Simulation summary

TiAu3 intermetallic in I4/mmm was studied in r2SCAN, where its E_form equals -0.3 eV per atom. Within r2SCAN, Sc3Ni8Cu intermetallic in R3m is found to have an E_form of -0.4 eV per atom. LiAgAl2S4 (lithium silver aluminum sulfide) in I-4 was studied in r²SCAN+D3(BJ), where its E_form equals -1.3 eV per atom. KGaAl4O2N4 in I-4m2 was studied in r²SCAN+rVV10, where its E_form equals -1.8 eV per atom. Within r2SCAN, LiBaSrIrO6 in P4/nmm is found to have an E_form of -2.0 eV per atom. Within r2SCAN, CaAg2ZnGa intermetallic in Imm2 is found to have an E_form of -0.2 eV per atom.